DFT results

crystal  symmetry  functional  result
Ca₄Pd₂Ag  No. 8  r²SCAN  ω_p 2.90 eV; square root of the mean-square Fermi velocity 4.84 ×10⁵ m/s; electrical resistivity times electron MFP 30.9 ×10⁻¹⁶ Ω m²; ħω_p,min 2.63 eV; maximum plasma frequency 3.25 eV; electrical resistivity times electron mean free path (ρ·λ) for transport along the best axis 25.8 ×10⁻¹⁶ Ω m²
Ta₂PdS₅  No. 12  r²SCAN  ω_p 1.32 eV; square root of the mean-square Fermi velocity 1.89 ×10⁵ m/s; electrical resistivity times electron MFP 64.2 ×10⁻¹⁶ Ω m²; ħω_p,min 0.73 eV; maximum plasma frequency 1.66 eV; electrical resistivity times electron mean free path (ρ·λ) for transport along the best axis 36.6 ×10⁻¹⁶ Ω m²
NiPd2  C2/m  r²SCAN  ω_p 5.48 eV; square root of the mean-square Fermi velocity 4.97 ×10⁵ m/s; electrical resistivity times electron MFP 10.2 ×10⁻¹⁶ Ω m²; ħω_p,min 4.82 eV; maximum plasma frequency 6.39 eV; electrical resistivity times electron mean free path (ρ·λ) for transport along the best axis 7.12 ×10⁻¹⁶ Ω m²
Nb₁₂IrPt₃  No. 47  r²SCAN  ω_p 2.42 eV; square root of the mean-square Fermi velocity 1.88 ×10⁵ m/s; electrical resistivity times electron MFP 17.9 ×10⁻¹⁶ Ω m²; ħω_p,min 2.23 eV; maximum plasma frequency 2.52 eV; electrical resistivity times electron mean free path (ρ·λ) for transport along the best axis 16.3 ×10⁻¹⁶ Ω m²
Sc₂PtAl  No. 123  r²SCAN  ω_p 4.30 eV; square root of the mean-square Fermi velocity 6.24 ×10⁵ m/s; electrical resistivity times electron MFP 17.1 ×10⁻¹⁶ Ω m²; ħω_p,min 3.54 eV; maximum plasma frequency 4.63 eV; electrical resistivity times electron mean free path (ρ·λ) for transport along the best axis 14.8 ×10⁻¹⁶ Ω m²
HfPtAg  No. 129  r²SCAN  ω_p 4.44 eV; square root of the mean-square Fermi velocity 6.94 ×10⁵ m/s; electrical resistivity times electron MFP 17.8 ×10⁻¹⁶ Ω m²; ħω_p,min 3.65 eV; maximum plasma frequency 4.79 eV; electrical resistivity times electron mean free path (ρ·λ) for transport along the best axis 15.1 ×10⁻¹⁶ Ω m²
hexagonal close-packed thulium  -  r²SCAN  ω_p 3.46 eV; square root of the mean-square Fermi velocity 4.08 ×10⁵ m/s; electrical resistivity times electron MFP 17.2 ×10⁻¹⁶ Ω m²; ħω_p,min 3.16 eV; maximum plasma frequency 3.99 eV; electrical resistivity times electron mean free path (ρ·λ) for transport along the best axis 14.0 ×10⁻¹⁶ Ω m²
B2 nickel titanium  No. 221  r²SCAN  ω_p 5.87 eV; square root of the mean-square Fermi velocity 3.80 ×10⁵ m/s; electrical resistivity times electron MFP 5.57 ×10⁻¹⁶ Ω m²
Ba₁₂IrPd₆  No. 148  r²SCAN  ω_p 1.90 eV; square root of the mean-square Fermi velocity 2.73 ×10⁵ m/s; electrical resistivity times electron MFP 39.2 ×10⁻¹⁶ Ω m²; ħω_p,min 1.70 eV; maximum plasma frequency 1.99 eV; electrical resistivity times electron mean free path (ρ·λ) for transport along the best axis 36.1 ×10⁻¹⁶ Ω m²
Zr₂CoGa₈  No. 123  r²SCAN  ω_p 4.96 eV; square root of the mean-square Fermi velocity 6.54 ×10⁵ m/s; electrical resistivity times electron MFP 14.0 ×10⁻¹⁶ Ω m²; ħω_p,min 3.31 eV; maximum plasma frequency 5.61 eV; electrical resistivity times electron mean free path (ρ·λ) for transport along the best axis 11.3 ×10⁻¹⁶ Ω m²
ScMgSn  No. 62  r²SCAN  ω_p 2.75 eV; square root of the mean-square Fermi velocity 3.38 ×10⁵ m/s; electrical resistivity times electron MFP 23.3 ×10⁻¹⁶ Ω m²; ħω_p,min 2.21 eV; maximum plasma frequency 3.01 eV; electrical resistivity times electron mean free path (ρ·λ) for transport along the best axis 20.6 ×10⁻¹⁶ Ω m²
HfPd₁₂Au₆  No. 148  r²SCAN  ω_p 3.84 eV; square root of the mean-square Fermi velocity 5.04 ×10⁵ m/s; electrical resistivity times electron MFP 19.4 ×10⁻¹⁶ Ω m²; ħω_p,min 3.17 eV; maximum plasma frequency 4.91 eV; electrical resistivity times electron mean free path (ρ·λ) for transport along the best axis 12.2 ×10⁻¹⁶ Ω m²
Mg₄IrAg  No. 12  r²SCAN  ω_p 5.56 eV; square root of the mean-square Fermi velocity 8.57 ×10⁵ m/s; electrical resistivity times electron MFP 14.1 ×10⁻¹⁶ Ω m²; ħω_p,min 4.86 eV; maximum plasma frequency 6.24 eV; electrical resistivity times electron mean free path (ρ·λ) for transport along the best axis 11.7 ×10⁻¹⁶ Ω m²